[PBEsol] Zr2CN (#123): isotropic aggregate VP = 8.370 km s⁻¹, aggregate shear-wave velocity VS = 5.054 km s⁻¹, elastic Debye temperature θD = 721.2 K
[PET-OMat-S (machine-learned potential)] NaZnP (#216): isotropic aggregate VP = 4.468 km s⁻¹, aggregate shear-wave velocity VS = 2.179 km s⁻¹, elastic Debye temperature θD = 271.6 K
[PBEsol] Ta4N4Se3S (#107): isotropic aggregate VP = 5.174 km s⁻¹, aggregate shear-wave velocity VS = 2.447 km s⁻¹, elastic Debye temperature θD = 345.3 K
[PBEsol] AgAu (#123): isotropic aggregate VP = 3.581 km s⁻¹, aggregate shear-wave velocity VS = 1.522 km s⁻¹, elastic Debye temperature θD = 200.2 K
[PBEsol] rock salt tin telluride, pressurized to 1.5 GPa: isotropic aggregate VP = 3.786 km s⁻¹, aggregate shear-wave velocity VS = 2.178 km s⁻¹, elastic Debye temperature θD = 231.4 K; vs experiment: SnTe (Fm-3m) at ambient pressure: longitudinal speed of sound = 3250 m/s, or 3.25 km/s (ultrasonic pulse echo), transverse speed of sound = 1750 m/s, or 1.75 km/s (ultrasonic pulse echo); SnTe (cubic, Fm-3m) at ambient pressure: Debye temperature = 140 K
[PBEsol] Co4HfZrSi4 (#65): isotropic aggregate VP = 6.759 km s⁻¹, aggregate shear-wave velocity VS = 3.850 km s⁻¹, elastic Debye temperature θD = 541.1 K
[PBEsol] La3YS4 (#221): isotropic aggregate VP = 5.214 km s⁻¹, aggregate shear-wave velocity VS = 2.821 km s⁻¹, elastic Debye temperature θD = 327.2 K
[PET-OMAD-S (machine-learned potential)] AuCu3-type LaTl3: isotropic aggregate VP = 2.544 km s⁻¹, aggregate shear-wave velocity VS = 1.298 km s⁻¹, elastic Debye temperature θD = 143.0 K
[PBEsol] ZrNb2B6 (R-3m): isotropic aggregate VP = 9.326 km s⁻¹, aggregate shear-wave velocity VS = 5.790 km s⁻¹, elastic Debye temperature θD = 900.6 K
[PBEsol] CoOs3Al4 (#229): isotropic aggregate VP = 5.787 km s⁻¹, aggregate shear-wave velocity VS = 3.158 km s⁻¹, elastic Debye temperature θD = 445.5 K
[PET-OMAD-S (machine-learned potential)] B2 nickel monoaluminide, pressurized to 7.5 GPa: isotropic aggregate VP = 6.734 km s⁻¹, aggregate shear-wave velocity VS = 3.390 km s⁻¹, elastic Debye temperature θD = 505.3 K
[PBE] In4Br3Cl (#8): isotropic aggregate VP = 1.994 km s⁻¹, aggregate shear-wave velocity VS = 1.105 km s⁻¹, elastic Debye temperature θD = 113.4 K
[PBEsol] SrAlGeH (#156), under biaxial strain of +2% in the (0001) plane: isotropic aggregate VP = 4.906 km s⁻¹, aggregate shear-wave velocity VS = 3.121 km s⁻¹, elastic Debye temperature θD = 381.6 K
[PET-OMAD-S (machine-learned potential)] CsCl-type cesium bromide (#221), pressurized to 8 GPa: isotropic aggregate VP = 3.711 km s⁻¹, aggregate shear-wave velocity VS = 1.972 km s⁻¹, elastic Debye temperature θD = 212.7 K; vs experiment: CsBr (CsCl type, Pm-3m) at ambient pressure: longitudinal speed of sound = 2.478 km/s (single crystal, 298 K, Hill average of single-crystal constants, ultrasonic pulse), transverse speed of sound = 1.408 km/s (single crystal, 298 K, Hill average of single-crystal constants, ultrasonic pulse); CsBr (Pm-3m) at ambient pressure: Debye temperature = 144 K (calorimetric, approximate high-temperature limit)
[PET-OMAD-S (machine-learned potential)] rock salt calcium sulfide (#225), pressurized to 4 GPa: isotropic aggregate VP = 6.978 km s⁻¹, aggregate shear-wave velocity VS = 4.029 km s⁻¹, elastic Debye temperature θD = 482.5 K
[PET-OMAD-S (machine-learned potential)] beta-silicon carbide, pressurized to 2 GPa: isotropic aggregate VP = 11.82 km s⁻¹, aggregate shear-wave velocity VS = 7.340 km s⁻¹, elastic Debye temperature θD = 1109 K; vs experiment: SiC (3C, F-43m) at ambient pressure: Debye temperature = 1200 K (quoted as acoustic-phonon Debye temperature, approximate); SiC (cubic, F-43m) at ambient pressure: longitudinal speed of sound = 11.2 km/s; SiC (phase not stated) at ambient pressure: transverse speed of sound = 7.49 km/s
[EAM (force field)] TiTaMo2 (#225): isotropic aggregate VP = 5.494 km s⁻¹, aggregate shear-wave velocity VS = 2.856 km s⁻¹, elastic Debye temperature θD = 373.8 K
[PBEsol] rock salt magnesium selenide (#225), +1.8% [110]/[001] shear strain: isotropic aggregate VP = 5.412 km s⁻¹, aggregate shear-wave velocity VS = 3.234 km s⁻¹, elastic Debye temperature θD = 391.1 K
[MEAM (force field)] fcc aluminum: isotropic aggregate VP = 6.621 km s⁻¹, aggregate shear-wave velocity VS = 3.293 km s⁻¹, elastic Debye temperature θD = 431.8 K; vs experiment: longitudinal speed of sound = 6.32 km/s (acoustic wave velocities), transverse speed of sound = 3.1 km/s (273 K), Debye temperature = 398 K (fcc)
[PBEsol] L12 PtCu3: isotropic aggregate VP = 4.646 km s⁻¹, aggregate shear-wave velocity VS = 2.189 km s⁻¹, elastic Debye temperature θD = 317.3 K
[PBE] Nb2MoB6 (#166): isotropic aggregate VP = 8.780 km s⁻¹, aggregate shear-wave velocity VS = 5.184 km s⁻¹, elastic Debye temperature θD = 818.9 K